Q: What does DFT (r2SCAN) give for BaSO4 (barium sulphate) (Pnma)?
A: The unit-cell volume is 348.5 Å³ and the number of formula units Z is 4.